Computed values

* Cs4Ca2Te3S (Cm), +1.5% shear strain between [001] and [010]: PBEsol (remark: without LO-TO splitting) highest zone-center phonon frequency 278 cm⁻¹
* CaPd2GaGe (P4/nmm), (100) surface, 6.2 Å film: r2SCAN+rVV10+SOC density of states within about 0.2 eV of the Fermi level 0.648 states/eV per atom
* C10H8ClCuN2S (P-1): r2SCAN+rVV10 and r2SCAN electron Frohlich coupling 2.99, electron polaron binding 84 meV, electron polaron mass 12 m_e, hole Frohlich coupling 3.31, hole polaron binding 96 meV, hole polaron mass 18 m_e
* chalcopyrite AgGaSe2 (I-42d), Sr on Ag's site, in the growth that favours it most: r2SCAN with HSE06 band edges (remark: further charges may be stable) formation energy with Fermi level at valence band top (charge +1) 0.46 eV, formation energy with Fermi level at valence band top (charge 0) 1.84 eV
* Ca5SeS3Te (Cm): PET-MAD-S 1.6 (machine-learned potential) volume 25.6 Å³ per atom
* BaAu10Bi (Pmmm): r2SCAN shear modulus 26.4 GPa, Young's modulus 73.1 GPa, Poisson ratio 0.38, density 14.9 g/cm³, hydrostatic bulk modulus 105 GPa, universal anisotropy index 0.29
* MgCd2Se2S (Cmc21): r2SCAN and r2SCAN+rVV10 highest polar longitudinal frequency 373 cm-1
* Hf2TiNi2Pd2As4 (Pm): r2SCAN formation energy -0.78 eV per atom